Formula & Symmetry & Theory & Total magnetic moment [μB/formula unit] \\
\hline
Cu4(PO4)3 & P-1 & r²SCAN & 0.00 \\